Simulation summary

[HSE06] FeB-type TiSi in Pnma, +1% biaxial strain in the (001) plane, other dimensions held: lowest ω_opt(Γ) (< 0 if imaginary) = 175.2 cm⁻¹
[r2SCAN] Au1 Hf1 Pt2 in P4/mmm, No. 123, on the lattice of HfPt2Ni: lowest ω_opt(Γ) (< 0 if imaginary) = 118.5 cm⁻¹
[PET-MAD-S 1.6 (machine-learned potential)] As3 Au4 Ba2 Ca2 P1 in Cm, No. 8: lowest ω_opt(Γ) (< 0 if imaginary) = 44.00 cm⁻¹
[r2SCAN] Rh1 Sn2 in I4/mcm, No. 140, +1% biaxial strain in the (001) plane: lowest ω_opt(Γ) (< 0 if imaginary) = 78.52 cm⁻¹
[PET-OMAD-S (machine-learned potential)] Sb2AlNAs2 in P3m1: lowest ω_opt(Γ) (< 0 if imaginary) = 20.63 cm⁻¹
[PBE0-1/3+SOC] Mg1 Te5 Zn4 in I-4m2, No. 119: lowest ω_opt(Γ) (< 0 if imaginary) = 39.03 cm⁻¹
[PET-OMat-S (machine-learned potential)] Ag1 Hf1 Mg1 Zn1 in F-43m, No. 216: lowest ω_opt(Γ) (< 0 if imaginary) = 111.0 cm⁻¹
[rVV10] HfTiSe2Te2 in P3m1, -1% biaxial strain in the (0001) plane: lowest ω_opt(Γ) (< 0 if imaginary) = 22.06 cm⁻¹
[r2SCAN] C4 Ge1 Sn5 in Cm, No. 8: lowest ω_opt(Γ) (< 0 if imaginary) = 55.73 cm⁻¹
[PBEsol] Zr3Ag3Cu2 in P-62m: lowest ω_opt(Γ) (< 0 if imaginary) = 89.17 cm⁻¹
[PBEsol] As1 Ga3 P2 in I-4m2, No. 119, -3% biaxial strain in the (001) plane: lowest ω_opt(Γ) (< 0 if imaginary) = 75.62 cm⁻¹
[HSE06] B1 Be1 Ga1 in F-43m, No. 216: lowest ω_opt(Γ) (< 0 if imaginary) = 408.5 cm⁻¹
[r2SCAN] Ge1 Pb3 Si6 in R3m, No. 160, on the lattice of Sn3GeSi6: lowest ω_opt(Γ) (< 0 if imaginary) = 28.29 cm⁻¹
[r2SCAN] Be2 Cd1 Se2 Te4 Zn3 in C2, No. 5, -1% uniaxial strain along [100]: lowest ω_opt(Γ) (< 0 if imaginary) = 46.19 cm⁻¹
[MACE-MPA-0 (machine-learned potential)] Mg3Cd3Se5Te in P3m1: lowest ω_opt(Γ) (< 0 if imaginary) = 23.65 cm⁻¹
[EAM (force field)] full-Heusler Co2FeAl, -1.2% uniaxial strain along [001]: lowest ω_opt(Γ) (< 0 if imaginary) = 194.9 cm⁻¹
[PBEsol] hexagonal gallium(III) sulfide in P61, No. 169, +1% biaxial strain in the (0001) plane: lowest ω_opt(Γ) (< 0 if imaginary) = 42.65 cm⁻¹, ⟨ε∞⟩ = 6.189, polarization-averaged long-wavelength refractive index = 2.488, birefringence (ne − no) = 0.041 [lab value: unstrained Ga2S3 (β, monoclinic, Cc): size of the birefringence 0.0239 (single crystal); unstrained Ga2S3 (γ, F-43m): electronic permittivity 5.8 (298 K, infrared reflectivity)]
[optB88-vdW] WZrS2Se2 in P3m1, +1.6% biaxial strain in the (0001) plane: lowest ω_opt(Γ) (< 0 if imaginary) = 19.04 cm⁻¹
[PBEsol] Cu1 In1 S1 Se1 in I212121, No. 24, -2.25% uniaxial strain along [001], other dimensions held: lowest ω_opt(Γ) (< 0 if imaginary) = 57.72 cm⁻¹
[r2SCAN] Ca2SiO4 in Pbam (remark: doubtful: two programs disagree under PBEsol): lowest ω_opt(Γ) (< 0 if imaginary) = -208.9 cm⁻¹
[HSE06] Br1 Cl5 Cs2 Ge1 in I4mm, No. 107, +1.6% uniaxial strain along [110], other dimensions held: lowest ω_opt(Γ) (< 0 if imaginary) = 37.19 cm⁻¹
[HSE06] ZnHgS2 in Pmn21: lowest ω_opt(Γ) (< 0 if imaginary) = 19.87 cm⁻¹
[PBEsol] Ag1 Al1 Au1 Y1 in F-43m, No. 216: lowest ω_opt(Γ) (< 0 if imaginary) = 77.90 cm⁻¹
[PBEsol] Br1 Cl5 Ga1 Ge1 Rb1 in P1, No. 1: lowest ω_opt(Γ) (< 0 if imaginary) = 30.89 cm⁻¹, ⟨ε∞⟩ = 3.293, polarization-averaged long-wavelength refractive index = 1.815